Computed values

When Al2ZnCu4Ti (I4_1/amd, No. 141) is calculated with r2SCAN meta-GGA, the reflectivity (450 nm) is 56 %, the reflectivity (550 nm) is 54 %, the reflectivity (633 nm) is 56 % and the reflectivity (650 nm) is 56 %.
When C14 Laves phase Ru2Tm is calculated with r2SCAN meta-GGA, the formation enthalpy is -0.4 eV atom⁻¹.
We ran r²SCAN+rVV10 on CeSbTe (Pnma, No. 62) and found that its distance to the convex hull is 0.0 meV per atom, its E_coh is 4.61 eV atom⁻¹, its volumetric mass density is 7.19 g/cc and its ΔH_f (incl. SOC) is -1.387 eV atom⁻¹.
We ran r²SCAN+rVV10 on a fcc Au(100)/monoclinic Ga2O3(100) junction (remark: this method failed a lab check: work of separation) and found that its W_sep is 0.69 J m-2.
We ran r²SCAN+rVV10 on Ba2PbPuS5 (Cmc21) and found that its calculated band gap with SOC is 0.00 eV.
When Ba3Ga2Sn4 (C2/m) is calculated with r2SCAN meta-GGA, the Ba 5d projected DOS at the Fermi level (states/eV per Ba atom) is 0.11, the Ga 4s projected DOS at the Fermi level (states/eV per Ga atom) is 0.025, the Ga 4p projected DOS at the Fermi level (states/eV per Ga atom) is 0.037, the Sn 5s projected DOS at the Fermi level (states/eV per Sn atom) is 0.009 and the Sn 5p projected DOS at the Fermi level (states/eV per Sn atom) is 0.15.
We ran DFT-LDA on CaGeO (P4/nmm, No. 129) and found that its V/N is 16 Å3/atom.
When AlAgHg2Te4 (I-42m, No. 121) is calculated with DFT-LDA, the V/N is 31 Å3/atom.
We ran HSE06+SOC on In4S3 (Pnnm, No. 58) and found that its S_a (undoped, 600 K) is -363 μV K⁻¹, its S_a (undoped, 900 K) is -330 μV K⁻¹, its intrinsic S_cc(600 K) is -694 μV K⁻¹ and its intrinsic S_cc(900 K) is -512 μV K⁻¹.
We ran r²SCAN+rVV10 on SnMgAsP (I2_12_12_1, No. 24) and found that its V/N is 26 Å3/atom.
We ran r2SCAN meta-GGA on CaY3S4 (Pmmm) and found that its plasma frequency is 4.89 eV, its rms Fermi velocity ⟨v_F²⟩^(1/2) is 7.49 ×10⁵ m/s, its product of resistivity and mean free path is 16.2 ×10⁻¹⁶ Ω m², its ħω_p,min is 3.16 eV, its ħω_p (max) is 5.96 eV and its ρλ product along the best axis is 11.6 ×10⁻¹⁶ Ω m².
We ran r2SCAN meta-GGA on Sc2YN3 (P-3m1, No. 164) and found that its highest LO frequency of the IR-active modes is 625 cm⁻¹.
When the (1 1 0) Bi2Sr5Sb2 surface (Cmce, No. 64) is calculated with r2SCAN meta-GGA, the surface energy γ is 0.5 J m-2.
When a Co(0001)/TiN(110) (rock salt structure) stack is calculated with r²SCAN+rVV10, the W_sep is 3.31 J m-2, the W_adh (upper limit 2 × metal surface energy) is 3.31 J m-2, the θ_c is 73 deg and the separation between the metal and substrate slabs is 1.93 Å.
We ran r²SCAN+rVV10 on Sr8P5F (I-4) and found that its V/N is 27 Å3/atom.
We ran r2SCAN meta-GGA on BaGeB2Se6 (P1) (at 300 K) and found that its Λ_median of heat-carrying phonons is 35 nm, its median v_g of heat-carrying phonons is 2.0 km s⁻¹ and its median phonon scattering time for heat-carrying modes is 15 ps.
When Bi2Sc2Ca2P (I4/mmm, No. 139) is calculated with r²SCAN+rVV10, the mean interband ε″ (800–2500 nm) is 7.6.
When Zr7Ba2O16 (R-3, No. 148) is calculated with r²SCAN+rVV10, the calculated energy band gap is 4.3 eV.
We ran r2SCAN meta-GGA on La2PdGe (Amm2) and found that its electric field gradient (EFG) V_zz at palladium nuclei is 13.3 ×10²¹ V/m², its (V_xx − V_yy)/V_zz at the Pd site is 0.12, its magnitude of e²qQ/h at the Pd site is 212 MHz, its position of the highest-frequency peak in the palladium NQR spectrum is 63.4 MHz, its electric field gradient (EFG) V_zz at germanium nuclei is -5.03 ×10²¹ V/m² and its (V_xx − V_yy)/V_zz at the Ge site is 0.72.
We ran HSE06 hybrid DFT on TaMo6 (Fmmm) and found that its formation enthalpy is 0.0 eV atom⁻¹.
We ran r2SCAN meta-GGA on the (2 1 0) B20 osmium monosilicide surface and found that its surface energy γ is 2.4 J m-2.
When ZrCu2TeSeS (C2/m, No. 12) is calculated with r2SCAN meta-GGA, the electric field gradient (EFG) V_zz at zirconium nuclei is -3.86 ×10²¹ V/m², the (V_xx − V_yy)/V_zz at the Zr site is 0.72, the magnitude of e²qQ/h at the Zr site is 16.4 MHz, the position of the highest-frequency peak in the zirconium NQR spectrum is 4.55 MHz, the electric field gradient (EFG) V_zz at tellurium nuclei is -17.0 ×10²¹ V/m² and the (V_xx − V_yy)/V_zz at the Te site is 0.87.
Experimentally, Bi2O3 (β (tetragonal)) has a Young's modulus of 90 GPa (490 nm film on fused quartz, (021) oriented, nanoindentation). We ran r2SCAN meta-GGA on alpha-bismuth(III) oxide and found that its shear modulus is 30 GPa and its Young's modulus is 77 GPa.
We ran r2SCAN meta-GGA on Pd3IrGe4 (Pm, No. 6) and found that its elastic stiffness constant C46 is -4.5 GPa.
We ran r²SCAN+rVV10 on Sn3Sb4 (R-3m, No. 166) and found that its product of resistivity and electron mean free path along the least favourable axis is 25.1 ×10⁻¹⁶ Ω m².
We ran r2SCAN meta-GGA on Ga2Ag10Sr (Fmmm, No. 69) and found that its bare conduction-electron plasma energy E_p is 5.46 eV, its lowest bare plasma energy over all polarisations is 4.84 eV, its lowest bulk plasmon energy is 7.30 eV, its localised surface plasmon Q factor (−ε_1/ε_2) for 633 nm light is 1.8, its opaque-surface solar absorptance α_sol is 21 % and its luminous transmittance of a 10 nm thick film is 35 %.
When MgRa2PoO6 (Fm-3m, No. 225) is calculated with r2SCAN meta-GGA, the shortest Po–O distance is 2.06 Å, the shortest Mg–O distance is 2.15 Å and the shortest Ra–O distance is 2.98 Å.
When ThPtSi (I41md) is calculated with r2SCAN meta-GGA, the V/N is 21 Å3/atom.
We ran r²SCAN+rVV10 shifted to the HSE06 gap on Sb2TeSe2 (Pnma, No. 62) and found that its calculated onset energy in excess of the band gap E_g is 0.19 eV, its direct absorption edge (α = 10 μm⁻¹) is 0.74 eV, its α at 589 nm (direct transitions only) is 48 per μm and its ideal PCE at 0.5 μm absorber thickness (direct transitions only) is 7.6 %.
We ran optB88-vdW on SrNaP (F-43m, No. 216) and found that its softest optical mode frequency at q = 0 (negative if unstable) is 172.6 cm⁻¹.
When GaSiSe (R-3m, No. 166) is calculated with DFT (PBEsol), the net magnetization is 0.0 μB per atom.
We ran r2SCAN meta-GGA on RhMg2Ca (Cmcm, No. 63) and found that its bare conduction-electron plasma energy E_p is 4.30 eV, its lowest bare plasma energy over all polarisations is 3.91 eV, its lowest bulk plasmon energy is 8.75 eV, its localised surface plasmon Q factor (−ε_1/ε_2) for 633 nm light is 0.67, its opaque-surface solar absorptance α_sol is 33 % and its luminous transmittance of a 10 nm thick film is 34 %.